{"compound": "LaMgCu", "space_group": "P-62m, hexagonal", "method": "PBE", "magnetic moment [μB per formula unit]": 0.00}
{"compound": "Ni2AsPO8", "space_group": "Imm2, orthorhombic", "method": "WC", "remark": "another spin order may be lower", "net moment per formula unit [μB]": 2.00}
{"compound": "TaNbVRu", "space_group": "F-43m, cubic", "method": "r2SCAN", "net magnetic moment [μB per formula unit]": 0.75}
{"compound": "Ca6VO8", "space_group": "Fm-3m, cubic", "method": "HSE06", "remark": "other calculations of this phase find no net moment", "total spin moment [μB/formula unit]": 1.00}
{"compound": "Mn2SiO4", "space_group": "I-42d, tetragonal", "method": "r2SCAN+U", "total magnetic moment [μB per formula unit]": 0.00}
{"compound": "CsEuMgSe3", "space_group": "Cmcm", "method": "r2SCAN+rVV10", "net magnetic moment [μB per formula unit]": 0.00}
{"compound": "MnCu2Ga", "space_group": "P4/mmm, tetragonal", "method": "BLYP", "remark": "not the ground state", "total spin moment [μB/formula unit]": 2.60}
{"compound": "MgSnCl6", "space_group": "R-3, rhombohedral", "method": "r2SCAN+rVV10", "net moment [μB/formula unit]": 0.00}
{"compound": "K4BeAs2", "space_group": "R-3m, rhombohedral", "method": "r2SCAN+rVV10", "magnetic moment per formula unit [μB]": 0.00}
{"compound": "Ag2VO2(PO4)", "space_group": "C2/m, monoclinic", "method": "HSE06", "magnetic moment [μB/formula unit]": 0.00}
{"compound": "ScMnC2", "space_group": "Amm2", "method": "r2SCAN", "remark": "the magnetic order is undecided", "magnetic moment per formula unit [μB]": 0.00}
{"compound": "Mn3Fe3Co2Pt2", "space_group": "P4mm", "method": "r2SCAN", "remark": "another spin order may be lower", "total spin moment [μB/formula unit]": 24.42}